Calculated properties

Within revTPSS, MnFe₂Co₃ [P4/mmm] is found to have a volume of the unit cell of 67.14 Å³ and a number of formula units Z of 1. Hf₃Pt₃Sb₄ [I-43d] was studied in DFT (r2SCAN), where its volume of the unit cell (40 atoms) equals 829.2 Å³. B₂NP [R3m] was studied in DFT (PBEsol), where its unit cell volume (hexagonal axes, Z = 3) equals 104.4 Å³. GeBi2Sb2Te7 [P3m1] was studied in DFT-LDA, where its conventional cell volume equals 363.4 Å³ and its number of atoms in the cell equals 12. Li₁₀Sc₃TeBr₁₇ [I-4c2] was studied in DFT (r2SCAN), where its cell volume equals 3107 Å³, its number of atoms in the cell equals 124 and its volume per atom equals 25.06 Å³. Within DFT (PBEsol), PrIrPt [Imma] is found to have a unit cell volume of 217.5 Å³ and a number of atoms in the cell of 12. Within PET-OMat-S+D3(BJ) (machine-learned potential), HoCsSe₂ [R-3m] is found to have a volume of the unit cell (hexagonal axes) of 376.9 Å³ and a number of atoms in the cell of 12. Within PET-OMat-S (machine-learned potential), L10 FeNi is found to have a unit-cell volume of 22.39 Å³, a number of formula units Z of 1 and a volume per atom of 11.19 Å³. TaMoN₂ [Imm2] was studied in PET-OMat-S (machine-learned potential), where its unit-cell volume equals 84.44 Å³, its number of formula units Z equals 2 and its volume per atom equals 10.56 Å³. Within DFT (r2SCAN), Hf3Zr3RhSb2 [P-62m] is found to have a volume of the unit cell (9 atoms) of 192.2 Å³. Co2Si [Fm-3m] was studied in SCAN, where its volume of the conventional unit cell (12 atoms) equals 139.7 Å³. Mn₂HgPb [P4/mmm] was studied in DFT (PBE) (remark: not the ground state), where its unit-cell volume (4 atoms) equals 80.81 Å³. Within DFT (r2SCAN), Bi₃GaO₆ [P2₁/c] is found to have a unit cell volume (Z = 2) of 277.4 Å³ and a volume per atom of 13.87 Å³. Eu₂Pt [Pa-3] was studied in DFT (PBE), where its unit cell volume equals 382.0 Å³ and its number of formula units Z equals 4. (HF)(NF₃) [Cmc2₁] was studied in r2SCAN+D3, where its unit-cell volume equals 295.7 Å³, its number of atoms in the cell equals 24 and its volume per atom equals 12.32 Å³. rock-salt ThN was studied in DFT (r2SCAN), where its conventional cell volume equals 138.2 Å³ and its number of formula units Z equals 4.